DFT results

crystal & space group & theory & result \\
\hline
rhombohedral Sb$_{4}$As$_{3}$ & R-3m & r2SCAN+rVV10 & unit cell volume (hexagonal axes) 1120 Å³; number of atoms in the cell 42 \\
cubic Co$_{3}$Rh$_{4}$Ga & Im-3m & r²SCAN & unit cell volume 210.4 Å³; number of formula units Z 2 \\